| Formula | Symmetry | Case | Functional | Remark | Result | measured |
|---|---|---|---|---|---|---|
| Na | Im-3m | +1.12% shear strain between [110] and [001] | GGA-PBEsol | - | λ 0.182; electron mean free path at 300 K 38.84 nm | unstrained Na (Im-3m): electron–phonon coupling constant = 0.16 (empirical, from tunnelling, Tc and specific heat) |
| Au | - | pressurized to 8 GPa | r²SCAN | - | λ 0.161; electron mean free path at 300 K 40.29 nm | Au (Fm-3m) at ambient pressure: electron–phonon coupling constant = 0.13 (femtosecond pump-probe reflectivity) |
| LaB6 | Pm-3m | pressurized to 5 GPa | GGA-PBEsol | - | λ 0.196; electron mean free path at 300 K 27.48 nm | LaB6 (Pm-3m) at ambient pressure: electron–phonon coupling constant = 0.33 (by McMillan's formula, from superconducting transition temperature) |
| AuIn2 | Fm-3m | at 8 GPa | r²SCAN | - | λ 0.288; electron mean free path at 300 K 23.14 nm | - |
| rock-salt HfB | Fm-3m | - | GGA-PBEsol | - | λ 0.426; electron mean free path at 300 K 8.539 nm | - |
| B1 YS | - | - | GGA-PBEsol | doubtful | λ 0.604 | - |
| alpha-Ga | - | -0.5% strain applied along the [100] axis | GGA-PBEsol | - | λ 0.425; electron mean free path at 300 K 13.12 nm | unstrained Ga (Cmce): electron–phonon coupling constant = 0.4 |
| Zr2Ni | I4/mcm | +2.4% strain applied along the [100] axis | r²SCAN | - | λ 0.740; electron mean free path at 300 K 2.085 nm | - |